When LaMnSi2 (space group Cmcm) is calculated with r2SCAN meta-GGA, the E_f is -0.7 eV atom⁻¹.
When Ti2FeIr2PdAl2 (space group P-4m2) is calculated with AM05 (remark: doubtful: it includes the strain energy of another functional's geometry), the E_f is -0.8 eV atom⁻¹.
We ran DFT-LDA on Ca2MgRu2 (space group Immm) (remark: doubtful: it includes the strain energy of another functional's geometry) and found that its E_f is 0.0 eV atom⁻¹.
When MgHfF6 (space group Fm-3m) is calculated with r2SCAN meta-GGA, the E_f is -4.0 eV atom⁻¹.
When Ba2Mg3H10 (space group C2/m) is calculated with r2SCAN meta-GGA, the E_f is -0.5 eV atom⁻¹.
When Ba2AlP2 (space group Cmc21) is calculated with PET-OMat-S (machine-learned potential), the E_f is -0.9 eV atom⁻¹.
We ran r2SCAN meta-GGA on SrGa3Ge (space group I4mm) and found that its E_f is -0.4 eV atom⁻¹.
We ran DFT-LDA on sodium silicide (space group P3m1) (remark: doubtful: it includes the strain energy of another functional's geometry) and found that its E_f is 0.0 eV atom⁻¹.
When Zr4SnC2Sb (space group P-6m2) is calculated with OFR2 (remark: doubtful: it includes the strain energy of another functional's geometry), the E_f is -0.9 eV atom⁻¹.
When VNi5 (space group Cmmm) is calculated with DFT (PBEsol), the E_f is -0.2 eV atom⁻¹.
We ran r2SCAN meta-GGA on YPdCuSn (space group F-43m) and found that its E_f is -0.6 eV atom⁻¹.
When CsKSn2Sb2 (space group P3m1) is calculated with r2SCAN+rVV10, the E_f is -0.4 eV atom⁻¹.
We ran r2SCAN+rVV10 on FrRbCu2Te2 (space group Cm) and found that its E_f is -0.7 eV atom⁻¹.
When LuSc2InN4 (space group P2/m) is calculated with DFT (PBEsol), the E_f is -1.5 eV atom⁻¹.
When Rb(H2SeO3)(HSeO3) (space group P212121) is calculated with PBE0, the E_f is -1.1 eV atom⁻¹.
We ran r2SCAN+U on TlFeO2 (space group Pnma) and found that its E_f is -1.3 eV atom⁻¹.